Simulation summary

[Boltzmann equation in PET-OMat, on a structure that the potential relaxed and DFT didn't] Bi3Cr3Fe2O16Pb4 (C2, #5), temperature: 300 (remark: without scattering by spins): MLIP-BTE κl ∥ b at room temperature = 0.93 W/mK, κL along c at room temperature (MLIP-BTE) = 0.60 W/mK